Simulation summary

With r2SCAN, we obtain for YMg7Ni5 (Imm2) an intraband plasma frequency of 3.60 eV, a √⟨v_F²⟩ of 4.06 ×10⁵ m/s, a resistivity–mean free path product (ρλ) of 16.6 ×10⁻¹⁶ Ω m², a smallest intraband plasma frequency of 2.85 eV, a plasma frequency along the direction where it is highest of 4.25 eV and a resistivity scaling figure of merit ρλ for the best axis of 12.9 ×10⁻¹⁶ Ω m².

Calculations on C14H17IO3 (P-1) with r2SCAN+rVV10 yield a ⟨V_Bader⟩(C) of 9.5 Å3, a ⟨V_Bader⟩(H) of 6.6 Å3, a ⟨V_Bader⟩(O) of 14.9 Å3 and a ⟨V_Bader⟩(I) of 46.3 Å3.

With r2SCAN, we obtain for In2BN2P (Imm2) a lowest optical phonon frequency at Γ (imaginary shown as negative) of 109.6 1/cm.

With r2SCAN, we obtain for ZrAuGaSn (Pmmm) an atomic volume of 19.3 Å3/atom.